DFT (r2SCAN) run on Hf2VN4 (Pnma, No. 62) finished: total magnetic moment = 0.00 μB/formula unit
DFT (r2SCAN) run on RbSn (P42/n, No. 86) finished: net magnetic moment = 0.00 μB/formula unit
DFT (r2SCAN) run on TiNb15Co16Ge12Si4 (I-43m, No. 217) finished: total spin moment per formula unit = 0.00 μB
r²SCAN+rVV10 run on NaLiPb2F6 (Fm-3m, No. 225) finished: net magnetic moment = 0.00 μB per formula unit
DFT-PBEsol run on FeAl (Pm-3m) (remark: other calculations of this phase find no net moment) finished: net magnetic moment = 0.71 μB/formula unit
DFT (r2SCAN) run on Na2Ga(SO4)F3 (Pbcn, No. 60) finished: total magnetic moment per formula unit = 0.00 μB
DFT (r2SCAN) run on U2ReAl3 (P63/mmc) (remark: another spin order may be lower) finished: total magnetic moment = 5.05 μB per formula unit
DFT (LDA) run on VPt7 (I4/mmm, No. 139) finished: total magnetic moment = 0.54 μB per formula unit
hybrid DFT (HSE06) run on NaFeO2 (Pna21) (remark: in its own antiferromagnetic order) finished: total magnetic moment = 0.00 μB/formula unit
r²SCAN+U run on LiCrGe2O6 (C2/c) (remark: the magnetic order is undecided) finished: total magnetic moment = 3.0 μB per formula unit
HSE06+D3 run on Sb2Te5O16F8 (P21/c, No. 14) finished: total spin moment = 0.00 μB per formula unit
DFT (r2SCAN) run on LaAg5F8 (I-4m2, No. 119) finished: net moment per formula unit = 0.00 μB
DFT (r2SCAN) run on La3Ga3Mo2O12 (P1) finished: total spin moment = 0.00 μB/formula unit
HLE17 run on PtCo2Pd (P4mm) (remark: another spin order may be lower) finished: total magnetic moment per formula unit = 4.10 μB
DFT (r2SCAN) run on Al7CrW12O48 (P1, No. 1) (remark: the magnetic order is undecided) finished: total magnetic moment = 3.00 μB/formula unit
HSEsol run on TaV3O8 (Amm2, No. 38) (remark: another spin order may be lower) finished: magnetic moment = 4.00 μB per formula unit